| Crystal | Space group | Case | Method | Remark | Result |
|---|---|---|---|---|---|
| YMgO | Cmce, orthorhombic | - | r2SCAN | - | Bader partial charge averaged over Y sites 1.97 e; Bader partial charge averaged over Mg sites -0.50 e; Bader partial charge averaged over O sites -1.48 e |
| SrB2C2 | I4/mcm, tetragonal | - | r2SCAN | - | cell volume per atom 11.9 Å³/atom |
| V5Mo2Rh | I4/mmm, tetragonal | - | r2SCAN | - | intraband plasma frequency 4.97 eV; root-mean-square Fermi velocity 4.93 ×10⁵ m/s; ρ·λ 10.5 ×10⁻¹⁶ Ω m²; lowest plasma frequency ωp 4.94 eV; Drude plasma energy (maximum over directions) 4.98 eV; product of bulk resistivity and mean free path (ρ0λ) along the optimal axis 10.4 ×10⁻¹⁶ Ω m² |
| Ca2Ni3O8 | C2/m, monoclinic | - | the Bethe-Salpeter equation for an X-ray absorption spectrum (on r2SCAN's bands) | at one of O's 3 sites | O K-edge XANES first-peak cross section (BSE) 3.16 Mb |
| CdBeS2 | I-42d, tetragonal | p-type transport | HSE06 + spin-orbit coupling | - | thermopower at 300 K for a doping level of 1e+18 cm⁻³ 525 μV/K; thermopower at 300 K for a doping level of 1e+19 cm⁻³ 335 μV/K; thermopower at 300 K for a doping level of 1e+20 cm⁻³ 181 μV/K; thermopower at 300 K for a doping level of 1e+21 cm⁻³ 77 μV/K |
| CsPrGeI6 | P312, trigonal | - | r2SCAN+rVV10 | 4f levels left out | energy above the convex hull 69 meV atom⁻¹; calculated density 4.21 g/cm3; heat of formation with spin-orbit effects included -1.175 eV/atom |
| Pb4Sn3S5Se2 | Cm | neutral Li interstitial, 42-atom cell | HSE06 | - | computed widest gap in the density of states around EF 0.335 eV; computed energy of the lowest unoccupied state relative to the highest occupied state 0.000 eV |
| KY2CuBr8 | P-1 | - | r2SCAN+rVV10 | - | energy above the convex hull 80 meV atom⁻¹; atomization energy per atom 3.88 eV/atom; calculated density 3.88 g/cm3 |